## tetragonal O7 Pu1 Rb2 Ta2 (space group #139)
r²SCAN+U results
principal component of the electric field gradient at the rubidium site: 3.02 ×10²¹ V/m²
EFG asymmetry (Rb): 0.07
modulus of the rubidium nuclear quadrupole coupling e²Qq/h: 9.75 MHz
highest-frequency Rb NQR line: 4.88 MHz
principal component of the electric field gradient at the tantalum site: -20.3 ×10²¹ V/m²
EFG asymmetry (Ta): 0.19

## tetragonal Ag1 In1 Te4 Zn2 (space group #121)
HSE06+SOC results
Seebeck coefficient at zero doping and 900 K with 1/τ(E) ∝ DOS(E): -718 μV/K

## tetragonal C1 Mn1 Y1 (space group #131)
PBEsol+DMFT results
remark: not the ground state
maximum long-time d-shell magnetic moment in the paramagnetic phase: 2.996 μ_B
maximum instantaneous local moment of a d shell: 3.272 μ_B

## Li2Pd5P3 (space group Cmc21)
r²SCAN results
formation energy per atom: -0.53 eV per atom

## Ba2Pt(OH)8 (space group Pbca)
r²SCAN results
occupation n_5p per Ba atom: 5.9
band center ε_5p − E<sub>VBM</sub> of occupied Ba states: -11.08 eV
occupation n_5d per Pt atom: 7.7
band center ε_5d − E<sub>VBM</sub> of occupied Pt states: -3.27 eV
occupation n_2p per O atom: 5.1
band center ε_2p − E<sub>VBM</sub> of occupied O states: -3.40 eV

## m-zirconia, Ta<sub>Zr</sub>-Mg<sub>Zr</sub> associate
r²SCAN results
E<sub>b</sub> ((Mg<sub>Zr</sub>-Ta<sub>Zr</sub>)[-1] formed from Mg<sub>Zr</sub>[-2] + Ta<sub>Zr</sub>[+1], isolated defects minus complex): 0.50 eV
E<sub>b</sub> ((Mg<sub>Zr</sub>-Ta<sub>Zr</sub>)[-2] formed from Mg<sub>Zr</sub>[-2] + Ta<sub>Zr</sub>[0], isolated defects minus complex): 0.13 eV

## LiIn2Al2Sb3Te2 (space group I-4m2)
HSE06 results
theoretical minimum direct band gap: 1.25 eV
theoretical SOC-corrected band gap: 1.00 eV

## tetragonal Ge1 Ir1 La1 (space group #129)
r²SCAN+rVV10 results
electronic density of states near the Fermi level (within about 0.4 eV): 0.636 states/eV per atom